Simulation summary

α-Sn
functional: r2SCAN
unit cell volume (8 atoms): 282.9 Å³

Zr2Co5AlB2 [P4/mbm]
functional: r2SCAN
unit cell volume (Z = 2): 229.8 Å³

tetragonal CaGeS₄Tl₂ [I4̄2m]
functional: r2SCAN+SOC
unit cell volume: 410.7 Å³
number of formula units Z: 2
volume per atom: 25.67 Å³

orthorhombic PbTi₅ [Cmmm]
functional: r2SCAN+SOC
cell volume V: 217.8 Å³
number of formula units Z: 2

Ba6Ge14OsSi9O54 [Pm]
functional: r2SCAN
conventional cell volume (84 atoms): 1143 Å³
volume per atom: 13.61 Å³

hexagonal Hf₃RhSb₂Zr₃ [P6̄2m]
functional: r2SCAN
unit-cell volume (9 atoms): 192.2 Å³
volume per atom: 21.36 Å³

tetragonal FeGaGe [P4/nmm]
functional: PBEsol
volume of the conventional unit cell: 84.02 Å³
number of formula units Z: 2

trigonal AlInN₂ [P3m1]
functional: PBEsol
volume of the unit cell: 51.61 Å³
number of atoms in the cell: 4